First-principles data

r2SCAN+rVV10 run on In2HfBr6 in P-3 finished: density = 5.16 g/cm³, energy above competing phases = 14 meV/atom, cohesive energy = 3.55 eV/atom
WC run on zinc-blende SZn in F-43m finished: mean electron mass = 0.17 m_e; vs experiment: electron mass = 0.34 m_e (zincblende, average mass at zone centre)
r2SCAN+rVV10 run on F6Li2Ti in I4/mmm finished: energy of formation = -3.3 eV/atom
r2SCAN run on H5NiSr2 in Pmn2_1 finished: calculated least direct gap = 0.83 eV
PBEsol run on AgO3Os in Fd-3m, wavelength: 555, thickness: 200 finished: redness a* = -9, yellowness b* = 4, chroma C* = 10, share of sunlight that a flat surface absorbs = 45 %, transmittance of daylight through a film 200 nm thick = 0.0 %, width of the hyperbolic range of photon energy = 0.00 eV
r2SCAN run on CaMn4Ni3O12 in Im-3 finished: net moment = 0.3 μB/atom
r2SCAN run on CsO3ReS in Pnma finished: density = 4.73 g/cm³, energy above competing phases = 50 meV/atom, cohesive energy = 5.00 eV/atom
PBE run on Ag2InMg3Sm3 in P-62m finished: shear modulus = 17 GPa, Young's modulus = 46 GPa
r2SCAN+U run on Mn2O8Sr in Fddd finished: density = 3.25 g/cm³, energy above competing phases = 243 meV/atom
PBE run on CuLa2NiZn4 in Amm2 finished: energy of formation = -0.4 eV/atom
r2SCAN+rVV10 run on Cl3Zr in Cmcm finished: calculated least direct gap = 0.35 eV
r2SCAN+rVV10 run on C15F2Tl2 in P1 finished: density = 4.55 g/cm³, energy above competing phases = 24 meV/atom, cohesive energy = 6.80 eV/atom